| Crystal | Space group | Theory | Result |
|---|---|---|---|
| monoclinic La4Zn2N | C2/m | r2SCAN | unit cell volume (Z = 2) 365.8 Å³; volume per atom 26.13 Å³ |
| Mo3Cr3Ga2 | R32 | PBEsol | unit cell volume (hexagonal axes, 24 atoms) 320.7 Å³ |